DFT results

crystal  space group  theory  result
hafnium(IV) nitride  Pnma  HSE06  unit-cell volume (Z = 4) 338.3 Å³
Cr₅Li₇O₁₂  C2/m  PBE+U  unit-cell volume (Z = 2) 432.0 Å³
LaSiZn  P6̄m2  r2SCAN  unit-cell volume (3 atoms) 67.86 Å³; volume per atom 22.62 Å³
Fe2Ga  P-3m1  r2SCAN  unit-cell volume (3 atoms) 37.17 Å³
Cd₄MgSe₅  I4̄m2  PBEsol  unit-cell volume 556.1 Å³; number of formula units Z 2; volume per atom 27.81 Å³
AlHfNi₆  P6̄m2  MACE-MPA-0 (machine-learned potential)  unit-cell volume 97.33 Å³; number of formula units Z 1; volume per atom 12.17 Å³
Ge₃O₈Si  Immm  SevenNet-0 (machine-learned potential)  unit-cell volume 223.2 Å³; number of formula units Z 2
BrN₂ScV₂  P6̄m2  optB88-vdW  unit-cell volume 79.34 Å³; number of formula units Z 1
Ba₄CuInS₆  P2₁/c  r²SCAN+rVV10  unit-cell volume 1315 Å³; number of atoms in the cell 48
MnNb₃Rh₄  Pmma  r2SCAN  unit-cell volume (Z = 2) 243.8 Å³
CaYbHf2O6  Pmn21  r²SCANh  unit-cell volume 253.8 Å³; number of atoms in the cell 20
Nb₃Ta₄Ti₄  C2/m  r2SCAN  unit-cell volume (Z = 2) 390.1 Å³; volume per atom 17.73 Å³
sodium lanthanum titanate  P4/mmm  r2SCAN  unit-cell volume (Z = 1) 116.7 Å³; volume per atom 11.67 Å³
CdMg₂S₃  I4̄m2  LDA  unit-cell volume 269.4 Å³; number of atoms in the cell 12
strontia  Pm3̄m  HSE06  unit-cell volume 30.02 Å³; number of atoms in the cell 2
Mn₃Pd₃Pt₂  Cmmm  r2SCAN  unit-cell volume (16 atoms) 237.0 Å³; volume per atom 14.81 Å³
InGaB2N4  Amm2  LDA  unit-cell volume 144.2 Å³; number of formula units Z 2
magnesium fluoride  C2/m  r²SCAN+rVV10  unit-cell volume 1980 Å³; number of atoms in the cell 156; volume per atom 12.69 Å³
Ti4Si3Ge  Cmmm  PET-OMAD-S (machine-learned potential)  unit-cell volume 231.3 Å³; number of atoms in the cell 16; volume per atom 14.46 Å³
Sr2NbTiO6  P4/mmm  SevenNet-l3i5 (machine-learned potential)  unit-cell volume (10 atoms) 130.2 Å³; volume per atom 13.02 Å³
ScCuZn2  Fm-3m  r2SCAN  unit-cell volume 238.1 Å³; number of atoms in the cell 16; volume per atom 14.88 Å³
InMgPt₂  Cmcm  LDA  unit-cell volume (16 atoms) 256.6 Å³
GaGeSe  R3̄m  r²SCAN+rVV10  unit-cell volume (hexagonal axes, 18 atoms) 433.3 Å³
bcc rubidium  -  PBE  unit-cell volume 181.9 Å³; number of atoms in the cell 2; volume per atom 90.96 Å³